| compound | space group | theory | result |
|---|---|---|---|
| In2 Sb1 Se1 | #123 | HSE06 | unit cell volume 105.6 Å³; number of formula units Z 1 |
| titanium nitride (TiN) | - | PBE | conventional cell volume 76.56 Å³; number of atoms in the cell 8 |
| zinc indium sulfide (ZnIn2S4) | #10 | HSE06 | volume of the conventional unit cell 339.1 Å³; number of atoms in the cell 14 |
| Ge2 Se1 Sn1 Te2 | #71 | r2SCAN | unit cell volume (12 atoms) 321.9 Å³ |
| Re2 Se1 Sn2 Te7 | #156 | rVV10 | volume of the unit cell (12 atoms) 346.6 Å³; volume per atom 28.88 Å³ |
| DyAs | Fm-3m | PBE | volume of the conventional unit cell 196.7 Å³; number of formula units Z 4 |
| Ba1 Mg2 S3 | #71 | r2SCAN+rVV10 | unit cell volume 274.0 Å³; number of atoms in the cell 12 |
| Mg3Sn3S5Se | P3m1 | PBEsol | unit cell volume 254.3 Å³; number of atoms in the cell 12 |
| La2 O5 Sn1 | #55 | r2SCAN+rVV10 | unit cell volume 215.6 Å³; number of atoms in the cell 16 |
| Hf1 O6 Pb2 Ti1 | #87 | PBEsol | cell volume V 257.5 Å³; number of formula units Z 2 |
| CsRbAu2Te2Se4 | C2 | PBEsol+D3(BJ) | unit cell volume (20 atoms) 572.7 Å³ |
| KWOF2 | I212121 | r2SCAN+rVV10 | conventional cell volume 281.2 Å³; number of atoms in the cell 20 |
| Ba1 Si1 Te3 | #2 | r2SCAN | conventional cell volume 375.9 Å³; number of formula units Z 2 |
| NaSi2N3 | Cmc21 | r2SCAN | unit cell volume (24 atoms) 253.0 Å³ |
| O6 Pb1 Sr2 Ti1 | #148 | r2SCAN | conventional cell volume (hexagonal axes, Z = 3) 398.3 Å³ |
| Ba1 Bi1 Cu1 S3 | #11 | r2SCAN | unit cell volume (12 atoms) 303.7 Å³; volume per atom 25.31 Å³ |